DFT results

rhombohedral Li₃Y₃TiS₈ (R3̄m)
functional: DFT-r2SCAN
lithium electric field gradient (V_zz): 0.019 ×10²¹ V/m²
(V_xx − V_yy)/V_zz at the Li site: 0.61
absolute value of the nuclear quadrupole coupling constant of lithium: 0.018 MHz
highest Li NQR frequency: 0.010 MHz
yttrium electric field gradient (V_zz): 2.99 ×10²¹ V/m²
(V_xx − V_yy)/V_zz at the Y site: 0.13

monoclinic Cs₂Pb₂TeS₂ (C2/m)
functional: r²SCAN+rVV10
cesium electric field gradient (V_zz): 7.02 ×10²¹ V/m²
(V_xx − V_yy)/V_zz at the Cs site: 0.23
absolute value of the nuclear quadrupole coupling constant of cesium: 0.582 MHz
highest Cs NQR frequency: 0.124 MHz
lead electric field gradient (V_zz): 27.8 ×10²¹ V/m²
(V_xx − V_yy)/V_zz at the Pb site: 0.81

hexagonal ZrCuGa (P6₃/mmc)
functional: DFT-r2SCAN
zirconium electric field gradient (V_zz): -9.57 ×10²¹ V/m²
(V_xx − V_yy)/V_zz at the Zr site: 0.00
absolute value of the nuclear quadrupole coupling constant of zirconium: 40.7 MHz
highest Zr NQR frequency: 12.2 MHz
copper electric field gradient (V_zz): 2.61 ×10²¹ V/m²
(V_xx − V_yy)/V_zz at the Cu site: 0.00

monoclinic Ca₂MgN₂ (P2₁/c)
functional: DFT-r2SCAN
magnesium electric field gradient (V_zz): -1.58 ×10²¹ V/m²
(V_xx − V_yy)/V_zz at the Mg site: 0.08
absolute value of the nuclear quadrupole coupling constant of magnesium: 7.62 MHz
highest Mg NQR frequency: 2.28 MHz

Ba2CrS3 (Pnma)
functional: r²SCAN+rVV10
chromium electric field gradient (V_zz): 1.40 ×10²¹ V/m²
(V_xx − V_yy)/V_zz at the Cr site: 0.25
absolute value of the nuclear quadrupole coupling constant of chromium: 5.09 MHz
highest Cr NQR frequency: 2.57 MHz

trigonal TiMnAs₂ (P3̄m1)
functional: DFT-r2SCAN
titanium electric field gradient (V_zz): -2.97 ×10²¹ V/m²
(V_xx − V_yy)/V_zz at the Ti site: 0.00
absolute value of the nuclear quadrupole coupling constant of titanium: 17.7 MHz
highest Ti NQR frequency: 3.80 MHz
manganese electric field gradient (V_zz): -3.18 ×10²¹ V/m²
(V_xx − V_yy)/V_zz at the Mn site: 0.00

C8H16Cu4I4S4 (P4/n)
functional: r²SCAN+rVV10
copper electric field gradient (V_zz): -4.32 ×10²¹ V/m²
(V_xx − V_yy)/V_zz at the Cu site: 0.97
absolute value of the nuclear quadrupole coupling constant of copper: 23.0 MHz
highest Cu NQR frequency: 13.2 MHz
sulfur electric field gradient (V_zz): -21.9 ×10²¹ V/m²
(V_xx − V_yy)/V_zz at the S site: 0.65

monoclinic Pb₅MnS₆ (C2/m)
functional: r²SCAN+rVV10
manganese electric field gradient (V_zz): 2.93 ×10²¹ V/m²
(V_xx − V_yy)/V_zz at the Mn site: 0.02
absolute value of the nuclear quadrupole coupling constant of manganese: 23.4 MHz
highest Mn NQR frequency: 7.01 MHz